First-principles data

crystal  space group  functional  result
ordered CaGa$_{0.5}$Al$_{0.5}$  Cmcm  r²SCAN  volume of the conventional unit cell 393.1 Å³; number of atoms in the cell 16
Al1 Ga3 N2 Sb2  Cmm2  HSE06  unit cell volume 295.9 Å³; number of formula units Z 2